First-principles data

## InGa2N3 (space group Cmc2_1)
r2SCAN+rVV10 results
highest hole effective mass in any crystal direction: 1.81 m_e
separation ΔE between the top valence band and the next lower band at the hole band edge: 0.00 eV
minimum energy spacing between the highest and second-highest valence bands near the band edge: 0.00 eV
abs(E_v↑ − E_v↓): 0.00 eV